Formula & Symmetry & System & Theory & Remark & Result \\
\hline
HfAs$_8$O$_{18}$ & C2/c & C$_\text{O}$, 8f lattice site located at 0.05, 0.46, 0.15 & r2SCAN with HSE06 band edges & - & N$_{unpaired}$ (q = +4) 0.00; N$_{unpaired}$ (q = +2) 0.00; N$_{unpaired}$ (q = +1) 1; N$_{unpaired}$ (q = 0) 0.00; N$_{unpaired}$ (q = -2) 0.00 \\
rutile HfO2 & P42/mnm & Hf vacancy & r2SCAN with HSE06 band edges & further charges may be stable & N$_{unpaired}$ (q = +1) 1; N$_{unpaired}$ (q = -4) 0.00 \\
MgCd$_4$Te$_5$ & I$\bar{4}$m2 & Te$_\text{Cd}$, Wyckoff position 4e at (0, 0, 0.4) & r2SCAN+rVV10 with HSE06 band edges & further charges may be stable & N$_{unpaired}$ (q = +2) 0.00; N$_{unpaired}$ (q = +1) 1; N$_{unpaired}$ (q = 0) 0.00; N$_{unpaired}$ (q = -2) 0.00 \\
argutite (germanium(IV) oxide) & - & C$_\text{O}$ & r2SCAN with HSE06 band edges & further charges may be stable & N$_{unpaired}$ (q = 0) 0.00; N$_{unpaired}$ (q = -1) 1 \\
CdGaON & Pca2$_1$ & V$_\text{Cd}$ & r2SCAN with HSE06 band edges & - & N$_{unpaired}$ (q = -1) 1; N$_{unpaired}$ (q = -2) 0.00 \\
BaW2TeO9 & P21 & W on Te's site & r2SCAN with HSE06 band edges & - & N$_{unpaired}$ (q = +2) 0.00; N$_{unpaired}$ (q = +1) 1; N$_{unpaired}$ (q = 0) 2; N$_{unpaired}$ (q = -1) 1 \\
strontium dinitrate & Pa$\bar{3}$ & O$_\text{i}$ & r2SCAN with HSE06 band edges & - & N$_{unpaired}$ (q = +1) 1; N$_{unpaired}$ (q = 0) 0.00; N$_{unpaired}$ (q = -1) 1; N$_{unpaired}$ (q = -2) 0.00 \\
magnesium silicon diphosphide & Pna2$_1$ & Al$_\text{Mg}$ & r2SCAN with HSE06 band edges & - & N$_{unpaired}$ (q = +1) 0.00; N$_{unpaired}$ (q = 0) 1 \\